Computed values

crystal & symmetry & case & theory & calculated VBM–CBM gap [eV] \\
\hline
Na2PbNiF6 & C2/m & - & HSE06 & 5.52 \\
tetragonal In$_3$AuRh$_4$ & P4/mmm & - & r2SCAN & 0.00 \\
(110)-oriented orthorhombic FeHfB$_4$ surface & Cmmm & film thickness 11.1 Å & HSE06 & 0.00 \\
orthorhombic ScSrS$_2$ & Imma & ordered, space group C2/m & HISS & 0.00 \\
cubic GaOsFeNb & F$\bar{4}$3m & - & HSE06 & 0.00 \\
rhombohedral chromium(VI) fluoride (CrF$_6$) & R$\bar{3}$ & at 2 GPa & HSE06 & 3.15 \\
monoclinic MoP$_5$O$_{15}$ & P2$_1$/m & - & HSE06 & 1.03 \\
tetragonal Zn$_3$Ir & I4/mmm & - & r2SCAN & 0.00 \\
tetragonal UMg$_3$N$_4$ & I4/mmm & - & HSE06 & 2.67 \\
monoclinic Na$_3$BP$_2$ & P2$_1$/c & - & HSE06 & 2.66 \\
orthorhombic Be$_3$TeSe$_2$ & Imm2 & - & DD-RSH-CAM with spin-orbit coupling & 2.96 \\
orthorhombic CrInMgS$_4$ & Imma & - & r2SCAN & 1.69 \\